DFT results

| compound | symmetry | functional | volume [Å³ per atom] |
|---|---|---|---|
| AlAu4Ag2Sr2 | I4/mmm, no. 139 | r²SCAN | 22.4 |